{"formula": "TiTaO3", "sg": "#189", "xc": "r2SCAN+U", "density [g/cm³]": 3.73, "energy above competing phases [meV/atom]": 258}
{"formula": "Rb2ZnCl2Br2", "sg": "I4/mmm", "xc": "DFT-r2SCAN", "density [g/cm³]": 3.664, "mean distance to the nearest neighbour [Å]": 2.783, "lattice constant a [Å]": 5.043, "lattice constant c [Å]": 16.65, "mean distance from the Zn site to its 6 nearest neighbours [Å]": 2.539}
{"formula": "Tl2Ge2O7", "sg": "P41212", "xc": "DFT-r2SCAN", "density [g/cm³]": 7.75, "energy above competing phases [meV/atom]": 50, "cohesive energy [eV/atom]": 4.19}
{"formula": "cubic BaCl2", "sg": "Fm-3m", "xc": "DFT-r2SCAN", "density [g/cm³]": 3.50, "cohesive energy [eV/atom]": 4.50, "experiment": "BaCl2 (Pnma): density 3.86 g/cm³ (anhydrous), cohesive energy 1282 kJ/mol (298 K, enthalpy of atomisation at 298.15 K)"}
{"formula": "C10H10O4Te2", "sg": "#2", "xc": "HSE06+D3", "density [g/cm³]": 2.483, "mean distance to the nearest neighbour [Å]": 1.199, "lattice constant a [Å]": 5.675, "lattice constant b [Å]": 6.825, "lattice constant c [Å]": 8.379, "mean distance from the Te site to its 2 nearest neighbours [Å]": 2.122}
{"formula": "amorphous ITO (In:Sn = 73:27)", "xc": "r2SCAN+rVV10", "remark": "a learned potential made the glass", "density [g/cm³]": 6.83}
{"formula": "amorphous GeS", "xc": "r2SCAN+rVV10", "remark": "a learned potential made the glass", "density [g/cm³]": 3.68}
{"formula": "amorphous Co44Fe43B13", "xc": "DFT-r2SCAN", "remark": "a learned potential made the glass", "density [g/cm³]": 7.97}
{"formula": "BaIrAgH6", "sg": "#216", "xc": "DFT-r2SCAN", "density [g/cm³]": 6.67, "energy above competing phases [meV/atom]": 86, "cohesive energy [eV/atom]": 3.26}
{"formula": "Na3CrMo2O6", "sg": "#12", "xc": "DFT-PBEsol", "remark": "not the ground state", "density [g/cm³]": 5.559, "mean distance to the nearest neighbour [Å]": 2.086, "lattice constant a [Å]": 4.995, "lattice constant b [Å]": 8.650, "lattice constant c [Å]": 5.894, "β of the conventional cell [°]": 106.4}
{"formula": "Sr3CoIrO6", "sg": "R-3c", "xc": "DFT-r2SCAN", "density [g/cm³]": 6.87, "energy above competing phases [meV/atom]": 8, "cohesive energy [eV/atom]": 5.31}
{"formula": "UReO6", "sg": "#148", "xc": "r2SCAN+rVV10", "density [g/cm³]": 7.72, "energy above competing phases [meV/atom]": 110, "cohesive energy [eV/atom]": 6.29, "states at Fermi level [per eV per atom]": 0.37}